DFT results

Compound & Space group & Theory & Result \\
\hline
Mo4Cr3WMn4Al4 & P-43m & PBEsol & volume of the unit cell 210.0 Å³; number of formula units Z 1 \\
Fe2Ni6Rh & C2/m, No. 12 & r2SCAN & volume of the unit cell (18 atoms) 202.9 Å³ \\